Computed values

GGA-PBE run on tetragonal KPt₂Si₂ (space group I4/mmm, tetragonal) finished: formation energy = -0.49 eV/atom